Computed values

At the r2SCAN meta-GGA level, SrAu5Hg in I-4m2 (remark: with spin-orbit coupling) shows an E$_{compound}$ − E$_{competing}$ phases of 45 meV atom⁻¹.